Al3 Cu12 Si1 in P4/mmm, No. 123 by r2SCAN → Cu 3d partial density of states at the Fermi level per eV per Cu atom 0.096, Al 3p partial density of states at the Fermi level per eV per Al atom 0.46, Si 3p partial density of states at the Fermi level per eV per Si atom 0.48
barium hexathiohypodiphosphate (Ba₂P₂S₆) in P2₁/c, No. 14, vacant P site, at the allowed chemical potentials that minimize its formation energy by r2SCAN+rVV10 with HSE06 band edges → energy of formation for net charge +3 with the electron chemical potential at the VBM -0.24 eV, energy of formation for net charge +2 with the electron chemical potential at the VBM -0.19 eV, energy of formation for net charge +1 with the electron chemical potential at the VBM -0.35 eV, energy of formation for net charge 0 with the electron chemical potential at the VBM 2.17 eV, energy of formation for net charge -1 with the electron chemical potential at the VBM 4.14 eV
Ca1 N2 Sn1 in P4/nmm, No. 129 by r2SCAN → lowest zone-centre optic mode frequency (negative when imaginary) 63.32 cm⁻¹, average high-frequency dielectric constant 6.057, zero-frequency electronic refractive index (directional average) 2.461
ZrN in P63/mmc, spin-orbit: if heavy by r2SCAN → ρph(300 K) along the best-conducting direction (r2SCAN, SOC-corrected where applicable) 18.29 μΩ-cm, resistivity anisotropy ρ_max/ρ_min (r2SCAN, with any spin-orbit correction) 2.64, electron-phonon resistivity at 77 K in the Ziman approximation 2.13 μΩ-cm, phonon-limited TCR at 300 K (r2SCAN, including any SOC correction) 0.458 % per K, r2SCAN Drude scattering time τ of electrons at 300 K, including any SOC correction 29.0 fs, r2SCAN plasma energy including any spin-orbit correction 2.32 eV
Ag3 Ca1 Ga2 in P6/mmm, No. 191 by r2SCAN → shear modulus 32.3 GPa, elastic modulus 84.6 GPa, Poisson coefficient 0.31, mass per unit volume 7.02 g/cm³, hydrostatic bulk modulus 73.6 GPa, universal anisotropy index A^U 0.04
amorphous Si89C6N5 at 2.272 g/cm³ by r2SCAN+rVV10 (remark: a learned potential made the glass; this method failed its lab check; its conductivities tend to be low) → thermal conductivity (Allen-Feldman, 600 K) 0.789 W/m·K
Na2ThSb2 in P-3m1 by PBEsol → average electron effective mass 0.50 m_0
BaTa6O16 in Amm2, holes by r2SCAN with spin–orbit coupling → Seebeck coefficient (1e+18 cm⁻³ doping, 300 K) 636 μV K⁻¹, Seebeck coefficient (1e+19 cm⁻³ doping, 300 K) 438 μV K⁻¹, Seebeck coefficient (1e+20 cm⁻³ doping, 300 K) 242 μV K⁻¹, Seebeck coefficient (1e+21 cm⁻³ doping, 300 K) 64 μV K⁻¹